Calculated properties

According to r2SCAN+U, SrMnGe2O6 (C2/c) has a volume of the unit cell of 523.6 Å³, a number of atoms in the cell of 40 and a volume per atom of 13.09 Å³.

At the r2SCAN+D3(BJ)-ATM level, Sc3Rh2Ag (P4/mmm) shows a volume of the conventional unit cell (6 atoms) of 105.1 Å³ and a volume per atom of 17.52 Å³.